First-principles data

Pb3TiO5 (P21) was studied in HSE, where its formation energy from the elements equals -1.78 eV/atom.
Within r²SCAN, PtPdSi2 (Pmn21) is found to have an electron-phonon coupling constant λ of 0.361 and a 300 K electron mean free path of 9.160 nm.
ZnCa2Sb2 (Ibam) was studied in r2SCAN+rVV10, where its stiffness coefficient c44 equals 20.9 GPa, its stiffness coefficient c55 equals 28.5 GPa and its stiffness coefficient c66 equals 22.6 GPa.
Within r²SCAN, ZnMg11Y (C2/m) is found to have a volume of 22.5 Å³/atom.
Within r²SCAN, Co2La2Br (P-6m2) is found to have a La-site V_zz of -1.72 ×10²¹ V/m², a La quadrupolar asymmetry parameter η_Q of 0.00, a size of the La NMR quadrupolar coupling C_Q of 8.56 MHz, a max. NQR freq. (La) of 1.83 MHz, a Br-site V_zz of 4.57 ×10²¹ V/m² and a Br quadrupolar asymmetry parameter η_Q of 0.00.
Within r²SCAN, NiY2 (Pnma) is found to have an Y 4d PDOS per atom integrated over occupied states of 2.2, an Y 4d-band center vs. E_F (occupied states) of -1.47 eV, a Ni 3d PDOS per atom integrated over occupied states of 8.9 and a Ni 3d-band center vs. E_F (occupied states) of -1.85 eV.
wurtzite cadmium telluride (P63mc) was studied in HSE, where its lowest optical-branch frequency at the BZ center (negative for an imaginary mode) equals 30.31 1/cm.
Within r²SCAN, La2RuAg (P2/m) (remark: metallic, and in good metals electrons carry most of the heat) is found to have a Pugh ratio (K/G) of 3.48, a longitudinal speed of sound of 3.20 km/s, a shear wave velocity of 1.46 km/s, a mean acoustic wave velocity of 1.64 km/s, a Debye temperature of 167 K and a κ_L,min of 0.39 W m-1 K-1.
SnZr3O8 (P-43m) was studied in HSE, where its calculated minimum vertical gap between the valence and conduction bands equals 5.87 eV, its calculated E_g (with SOC) equals 5.82 eV, its mass per unit volume equals 6.47 g/cc and its formation energy ΔE_cp relative to the most competing phases equals 55 meV/atom.
a TaP(001) [I41md]/GeTe(100) [Fm-3m] stack was studied in r2SCAN+rVV10, where its shortest interatomic distance across the interface equals 2.46 Å.
Within r²SCAN, AgPd4Ca5 (1 0 1) (P4/mmm) (film thickness 10.3 Å) is found to have a surface formation energy of 1.17 J/m².
Within r²SCAN, AlZr3N (Cmcm) is found to have a bulk modulus of 146 GPa.
Within r²SCAN, SnHgCuAuTe4 (I-4) is found to have a formation energy from the elements of -0.16 eV/atom.
Within r2SCAN with HSE06 band edges, oxygen at the fluorine position in strontium hexafluorozirconate (SrZrF6) (Cmme) (Wyckoff site 8m, x = 0, y = 0.08, z = 0.15) is found to have an ε(0/1-) − E_v of 3.52 eV and an E_c − ε(0/1-) of 5.20 eV.
Within r²SCAN, Ru3TiB2 (Pmm2) is found to have a mass per unit volume of 9.19 g/cc, a formation energy ΔE_cp relative to the most competing phases of 106 meV/atom, an atomization energy per atom of 6.44 eV/atom and an electronic density of states at the Fermi level N(E_F) of 0.51 per eV per atom.
Within r²SCAN, CuGdSrSe2S (Cmcm) is found to have an occupied Se 4p band centre relative to the VBM of -2.44 eV, a S 3p PDOS per atom integrated over occupied states of 5.0 and an occupied S 3p band centre relative to the VBM of -3.34 eV.
Pd2NaK3F9 (P-3m1) was studied in r²SCAN, where its formation energy from the elements equals -2.34 eV/atom.
A15 trichromium silicide (-2.4% biaxial strain parallel to (110)) was studied in HSE (remark: without LO-TO splitting), where its highest optical phonon frequency at Γ equals 482 1/cm.
P-type carriers in WZnN2 (P63mc) was studied in HSE06 with spin–orbit coupling, where its thermoelectric power at 300 K and a carrier density of 1e+18 cm⁻³ equals 397 μV/K, its thermoelectric power at 300 K and a carrier density of 1e+19 cm⁻³ equals 205 μV/K and its thermoelectric power at 300 K and a carrier density of 1e+20 cm⁻³ equals 61 μV/K.
A freestanding sheet of ordered InTe0.5S0.5 (R3m) (number of layers: 3) was studied in r2SCAN+D3(BJ), where its cleaving energy equals 0.28 J/m².
CdSiBr6 (R-3) was studied in SevenNet-l3i5 (machine-learned potential), where its formation energy from the elements equals -0.68 eV/atom.
Hf5VSi4 (P4/m) was studied in r²SCAN, where its Hf-5d N(E_F) per eV per Hf atom equals 0.50, its V-3d N(E_F) per eV per V atom equals 0.80 and its Si-3p N(E_F) per eV per Si atom equals 0.063.
Rb4Th2P6Se18 (P-1) was studied in r2SCAN+rVV10, where its electron band mass equals 4.50 m0.
Within r²SCAN, Ti6C2N (P42/mnm) is found to have an unscreened Drude plasma frequency ħω_p of 3.75 eV, a minimum unscreened plasma energy over polarizations of 3.53 eV, a lowest plasmon energy ħω_pl of 15.12 eV, a solar absorptivity of the opaque material of 51 %, a T_vis of a 10 nm film of 29 % and a hyperbolic window width of 0.00 eV.